crystal & space group & method & remark & result \\
\hline
Mn2Zr & Fd-3m & DFT-LDA & - & net moment 1.24 μB/formula unit \\
Fe7Pd & R-3m & AM05 & another spin order may be lower & magnetic moment 18.90 μB per formula unit \\
InAlI4 & P21/m & r2SCAN+rVV10 & - & net moment per formula unit 0.00 μB \\
AgCsF4 & Cmc21 & r2SCAN meta-GGA & - & total spin moment 0.00 μB per formula unit \\
SbSi17Tl & P3m1 & r2SCAN meta-GGA & - & magnetic moment 0.00 μB per formula unit \\
ILa2Ni2 & P63/mmc & r2SCAN+rVV10 & - & magnetic moment 0.00 μB/formula unit \\
MoO48Sc7W12 & P1 & r2SCAN meta-GGA & the magnetic order is undecided & magnetic moment 3.00 μB/formula unit \\
B12Pu & Fm-3m & PBEsol+D3(BJ)-ATM & other calculations of this phase find no net moment & total magnetic moment 4.15 μB/formula unit \\
AgAsPYZn & P3m1 & r2SCAN meta-GGA & - & net moment per formula unit 0.00 μB \\
FeP2PdSr & F222 & GGA-PBEsol & - & total spin moment per formula unit 0.00 μB \\
Ti10CuSn6 & P-31m & r2SCAN meta-GGA & - & net magnetic moment 0.00 μB per formula unit \\
C15 ZrFe2 & Fd-3m & PBE0 & - & total spin moment 3.91 μB/formula unit \\